First-principles data

MnAu4Zn3 (I4/mmm) by DFT-r2SCAN => saturation magnetisation μ_0M_s 0.39 T, spin polarization P at the Fermi energy -2 %
C<sub>11</sub>H<sub>13</sub>F<sub>3</sub>O<sub>7</sub> (P2<sub>1</sub>) by r2SCAN + SOC => spin-splitting energy ΔE (VB) 0.00 meV, CB spin splitting 0.00 meV
Cd<sub>3</sub>BeS<sub>4</sub> (P-43m), Li incorporated on the Be sublattice (Li<sub>Be</sub>) by DFT-HSE06 => (−/+) level relative to the valence band maximum 0.37 eV, (−/+) level's depth below the conduction band minimum 2.38 eV
MnTcBr<sub>6</sub> (P-31m) by r2SCAN+U+rVV10 shifted to the HSE06 gap => calculated excess of the optical onset over the energy gap 0.10 eV, optical absorption edge at 10 μm⁻¹ (direct transitions only) 2.45 eV, α at 589 nm (direct transitions only) 0.00 per μm, ideal solar conversion efficiency of a 0.5 micron thick PV cell without phonon-assisted absorption 15.5 %
K<sub>2</sub>Mg(SeO<sub>3</sub>)<sub>2</sub> (R-3m) by DFT-r2SCAN => magnitude of the O quadrupole coupling constant 8.41 MHz, highest zero-field quadrupole resonance frequency of the O nuclei 2.52 MHz
Rh3AuGa2 (P4/mmm) by DFT-r2SCAN => DOS at E<sub>F</sub> 0.47 per eV per atom
MgGa2S4 (P-42m) by DFT-r2SCAN => electron effective mass m<sub>n</sub>* (density of states) 0.25 m_0, effective DOS N<sub>c</sub> (T = 300 K) 3.2e+18 cm⁻³, splitting between the lowest and second-lowest conduction bands 0.56 eV, effective hole mass 1.4 m_0, effective hole mass for density of states calculations 7.8 m_0, valence band effective density of states N<sub>v</sub> at room temperature 5.4e+20 cm⁻³
Hf<sub>2</sub>CrIn (P4/mmm), ε_[100] = +1.6%, uniaxial by HSE03+SOC => electronic density of states near the Fermi level (within about 0.2 eV) 0.407 states/eV per atom, mean Fermi speed 4.038 10⁵ m/s, energy difference ΔE with respect to the unstrained lattice 2.498 meV atom⁻¹, uniaxial stress (tension positive) 2.539 GPa